DFT-HSE06 run on gallium(II) sulfide (R-3m, No. 166), (0001) surface, outermost layer S, subsurface Ga, from the bulk band edges finished: conduction band minimum below the vacuum level = 3.65 eV
SevenNet-0+D3(BJ) (machine-learned potential) run on Y4HfTi3O14 (R-3m, No. 166) finished: formation energy from the elements = -3.49 eV per atom
r2SCAN+D3(BJ) run on Ga4TeS3H4 (P1, No. 1) finished: calculated density = 3.471 g/cc, mean nearest-neighbor separation = 1.831 Å, lattice constant a = 3.714 Å, lattice parameter b = 6.384 Å, cell parameter along the c axis = 10.76 Å, average bond length from S to its 3 closest atoms = 2.354 Å
DFT-r2SCAN run on Zr2CoSi2 (C2/m, No. 12), under uniaxial strain of +1.5% in the [001] direction, other dimensions fixed finished: theoretical band gap Eg = 0.00 eV
r2SCAN+rVV10 shifted to the HSE06 gap run on Rb5NaAs2 (P6_3/mmc, No. 194) finished: real part of the refractive index at 589 nm with the electric field perpendicular to c = 2.54, n (E ∥ c, λ = 589 nm) = 2.40
DFT-r2SCAN run on CaAuSb (P6_3mc, No. 186) finished: formation energy from the elements = -0.92 eV per atom
r2SCAN+rVV10 run on C5H6O4S3 (C2/c, No. 15) finished: shear modulus of elasticity = 8.8 GPa, Young's modulus E = 22.7 GPa, Poisson's ratio = 0.29, calculated density = 1.86 g/cc, hydrostatic bulk modulus = 17.6 GPa, Ranganathan–Ostoja-Starzewski anisotropy index = 0.78
DFT-r2SCAN run on AgCuHgSiSe4 (I-4, No. 82), temperature: 300 K finished: 50% thermal conductivity accumulation frequency at 100 nm grain size = 28 cm^-1, 90% thermal conductivity accumulation frequency at 100 nm grain size = 90 cm^-1